With r2SCAN+D4, we obtain for a free-standing 2D crystal of CaFAt in #129 (3L) a computed E_gap of 3.79 eV.